DFT results

With r²SCAN, we obtain for Mo3Cr5 [P4/mmm] a cell volume of 104.2 Å³ and a number of atoms in the cell of 8.